formula; space group; method; result
Cd2Hg2S3Se; #6; HSE06; "volume of the conventional unit cell 213.2 Å³; number of formula units Z 1; volume per atom 26.65 Å³"
LiScCl3; #2; r2SCAN; "volume of the conventional unit cell (Z = 4) 443.8 Å³; volume per atom 22.19 Å³"
Sc3MgIn; #63; r2SCAN; unit cell volume (Z = 4) 461.2 Å³
Fe3Pt4In; Pmmm; LDA; "unit cell volume 111.8 Å³; number of formula units Z 1"
Al5BiP4; Cc; r2SCAN+rVV10; "cell volume 890.0 Å³; number of formula units Z 4"
Pd3Sn2Sb; #63; r2SCAN; "unit cell volume (24 atoms) 485.8 Å³; volume per atom 20.24 Å³"
alpha-MoSi2; #139; optB86b-vdW; "unit cell volume 81.18 Å³; number of atoms in the cell 6"
RbLiCdSe2; #119; PET-OMAD-S (machine-learned potential); "unit-cell volume (Z = 2) 260.7 Å³; volume per atom 26.07 Å³"